| crystal | symmetry | system | theory | remark | result |
|---|---|---|---|---|---|
| CaZr2TeO8 | Cmmm | Zr on Te's site, in the growth that favours it most | r²SCAN with HSE06 band edges | further charges may be stable | E_f(q = -1, EF = E_VBM) 4.75 eV; E_f(q = -2, EF = E_VBM) 5.87 eV |
| K₂Na₄Be₂O₅ | P4₂/mnm | interstitial Na, growth conditions giving the lowest defect formation energy | r²SCAN with HSE06 band edges | - | E_f(q = +1, EF = E_VBM) -0.92 eV; E_f(q = 0, EF = E_VBM) 3.09 eV |